Computed values

* GaSbO3 in R-3: r2SCAN+rVV10 volume 14.7 Å³ per atom
* B2O3 in P2_12_12_1: HSE06+D3 formation energy -2.46 eV per atom; vs experiment: B2O3 (phase not stated): formation enthalpy -1272.8 kJ/mol, or -2.6383 eV/atom (298 K)
* Mg2HgZn2Te5 in R3m, +6.75% shear strain between [0001] and [11-20]: DFT (r2SCAN) lowest optical phonon at the zone centre (negative if imaginary) 15.52 cm⁻¹
* SbBO4 in I4_1/amd: r2SCAN + spin-orbit coupling r2SCAN gap with the coupling 2.41 eV
* monoclinic ZrO2 in P2_1/c, La_Zr–F_O pair: hybrid DFT (HSE06) binding energy (positive if they attract) (F_O(+1) + La_Zr(0) → F_O–La_Zr(+1)) 0.26 eV, binding energy (positive if they attract) (F_O(+1) + La_Zr(-1) → F_O–La_Zr(0)) 0.47 eV
* skutterudite Sn3Ir2S3: AMSET without the carriers' screening of phonons (r2SCAN's bands fitted to HSE06's, with spin-orbit coupling) share of polar phonons in the pure crystal's scattering of holes at 600 K 99 %, ratio of the best axis's peak power factor with holes at 600 K by AMSET to the worst axis's at that doping 1.2, peak power factor with holes at 600 K by AMSET along the best axis 8.8 μW/(cm K²), conductivity with 10¹⁹ holes per cm³ at 600 K by AMSET 181 S/cm, mobility with 10¹⁹ holes per cm³ at 600 K by AMSET 113 cm²/(V s)
* CaAm2(BO3)2 in C2/m: DFT (r2SCAN) sizes of spin moments (with spin-orbit coupling, Am) 6.13 μB, net spin moment (with spin-orbit coupling) 13.73 μB per formula unit
* Cs2Mn3Br8 in C2/m: r2SCAN+U+rVV10 hole mass (along c) 10 m_e, hole mass (along b) 16 m_e
* SrCaAuAs in F-43m: PBE0 calculated band gap 1.21 eV
* CoV in Pm-3m: DFT (PBEsol) density of states within about 0.2 eV of the Fermi level 1.083 states/eV per atom, mean Fermi velocity 2.575 10⁵ m/s, spin polarisation near the Fermi level 67.52 %, largest spin moment on one atom 1.177 μB
* PuSb4O12 in Im-3: r2SCAN+U volume 12.9 Å³ per atom
* NpH2Cl8 in C2/m: r2SCAN+rVV10 electron effective mass 19.00 electron masses
* K2Se in Pnma: DFT (r2SCAN) lowest optical phonon at the zone centre (negative if imaginary) 34.68 cm⁻¹, mean electronic relative permittivity 3.408, long-wavelength refractive index (mean over directions) 1.846
* amorphous ZnO-GeO2-WO3-MgO (20 mol% GeO2, 20 mol% WO3 and 10 mol% MgO, balance ZnO): r2SCAN with HSE06's shift (remark: a learned potential made the glass) calculated Tauc gap 4.05 eV, refractive index at 633 nm 1.901
* CsTl5Bi2 in Immm: r2SCAN+rVV10 reflectance (450 nm) 59 %, reflectance (550 nm) 52 %, reflectance (633 nm) 51 %, reflectance (650 nm) 52 %
* BiAuSeS in R3m, electron transport: r2SCAN + spin-orbit coupling (remark: The undoped crystal's own electrons and holes change the coefficient by 10 μV/K or more up to 10¹⁹ per cm³ at 600 K and up to 10¹⁹ at 900 K, and the second set's often at heavier doping and lower temperature too. Those values hang on the gap, and on giving electrons and holes the same relaxation time. r2SCAN usually makes a gap too narrow. HSE06 gives these bands a gap of 0.71 eV) Seebeck coefficient at 300 K (doping 1e+18 per cm³) -342 μV/K, Seebeck coefficient at 300 K (doping 1e+19 per cm³) -162 μV/K, Seebeck coefficient at 300 K (doping 1e+20 per cm³) -54 μV/K